Calculated properties

Compound	Symmetry	Functional	Result
MnCrNbO6	P42nm	DFT-r2SCAN	volume of the conventional unit cell 184.9 Å³; number of formula units Z 2
In3GaNPAs2	Cm	DFT-r2SCAN	volume of the conventional unit cell 361.4 Å³; number of atoms in the cell 16